First-principles data

crystal, symmetry, method, density of electronic states at ε_F [per eV per atom]
Ga9Fe2La3, "Immm, orthorhombic", DFT (r2SCAN), 0.41
VNi2Se3, "P21/m, monoclinic", r²SCAN+rVV10, 0.49
ZnRuNiSc, "Pmmm, orthorhombic", DFT (r2SCAN), 0.44
VCr3As4, P2/m, DFT (r2SCAN), 0.37
Sc3Ge2, P4/mbm, DFT (r2SCAN), 0.89
ZrFeNi, Imma, DFT (r2SCAN), 0.91
YRu4Sb12, Im-3, DFT (r2SCAN), 0.56
Sc3Ni4Ge4, Immm, DFT (r2SCAN), 0.46